1. Ga2RhSc4Zn (No. 166): r2SCAN meta-GGA permittivity at 633 nm (ε1) 3.0, permittivity at 633 nm (ε2) 15
2. AgAlZn (No. 44): r2SCAN meta-GGA permittivity at 633 nm (ε1) -21, permittivity at 633 nm (ε2) 21